Fm-3m PbTe(100) on Fm-3m SnTe(100) by r²SCAN+rVV10 → work of separation 0.689 J m-2, closest atomic contact across the interface 3.18 Å, interface dipole potential -0.143 eV
CuPt2S4 [P2/m], S vacancy, site 2n at 0.24 0.5 0.78 by DD-RSH-CAM → E(0/-1) - E_VBM 0.74 eV, E_CBM - E(0/-1) 0.12 eV
CaGa2As2 [#166], mobile electrons by r²SCAN+SOC (remark: The undoped crystal's own electrons and holes change the coefficient by 10 μV/K or more up to 10¹⁸ per cm³ at 300 K, up to 10¹⁹ at 600 K and up to 10¹⁹ at 900 K, and the second set's often at heavier doping and lower temperature too. Those values hang on the gap, and on giving electrons and holes the same relaxation time. r2SCAN usually makes a gap too narrow. HSE06 gives these bands a gap of 0.38 eV) → peak relaxation-time-normalized power factor at room temperature with S at least 100 μV K⁻¹ in absolute value 7.0 ×10¹⁰ W/(m K² s), peak relaxation-time-normalized power factor at 600 K with S at least 100 μV K⁻¹ in absolute value 45 ×10¹⁰ W/(m K² s)
Ca6In5Al [#65] by r2SCAN → formation energy per atom -0.51 eV atom⁻¹
SrS [#221], mobile electrons by r²SCAN+SOC → thermoelectric power at 900 K and a carrier density of 1e+18 cm⁻³ -642 uV/K, thermoelectric power at 900 K and a carrier density of 1e+19 cm⁻³ -445 uV/K, thermoelectric power at 900 K and a carrier density of 1e+20 cm⁻³ -257 uV/K, thermoelectric power at 900 K and a carrier density of 1e+21 cm⁻³ -114 uV/K
MnH2Te2 [C2/m] by r²SCAN+rVV10 → interband contribution to ε2 at 0.5 eV 17, interband contribution to ε2 at 0.75 eV 5.9, interband contribution to ε2 at 1 eV 11, interband contribution to ε2 at 1.25 eV 12, interband contribution to ε2 at 1.5 eV 7.1, interband contribution to ε2 at 2 eV 7.6
Sr3LaMn2O8 [#38], (1 0 0) surface plane by r2SCAN → surface formation energy 1.07 J m-2
HfZr3Mo8 [#160] by r2SCAN → atomic volume 18.2 A^3/atom
MgCd4O5 [I-4] by r2SCAN → cV(298 K) 0.372 J/(g K)
Bi2TeSe [#166] by r²SCAN+rVV10 → Drude plasma frequency for E ∥ a 8.15 eV, ωp,b 8.15 eV, ħω_p,c 5.93 eV, highest Drude plasma frequency along any direction 8.15 eV
AgFe2Br6Cl2 [#2] by r²SCAN+U+rVV10 → magnitude of the Cl quadrupole coupling constant 20.1 MHz, max. NQR freq. (Cl) 10.1 MHz
TiNi5Ga2 [#139] by r2SCAN → K0 194 GPa